Computed values

r²SCAN+rVV10 shifted to the HSE06 gap predicts that RbNa2Sn2Cl7 [Imm2] has a computed onset above band gap of 0.00 eV, an onset of direct absorption at 10 per μm of 3.10 eV, a direct absorption at 589 nm of 0.00 per μm and an efficiency of an ideal solar cell 0.5 μm thick by direct absorption of 11.3 %. hybrid DFT (HSE06) gives Ti<sub>2</sub>RuPdSb<sub>2</sub> [I-42d] an electronic permittivity of 17.4, a refractive index of 4.17, a birefringence of 0.023, a reflectance below the gap of 0.376 and an electronic polarisability of 23.4 Å³ per formula unit. DFT (r2SCAN) predicts that Sr<sub>4</sub>Zn<sub>3</sub>Al [Pmm2] has a mean Bader basin volume (Sr) of 24.8 Å³, a mean Bader basin volume (Zn) of 39.2 Å³ and a mean Bader basin volume (Al) of 38.0 Å³. MACE-MPA-0 (machine-learned potential) gives Rb<sub>4</sub>AuCl<sub>3</sub> [Cmmm] a lowest optical phonon at the zone centre (negative if imaginary) of 34.11 cm⁻¹.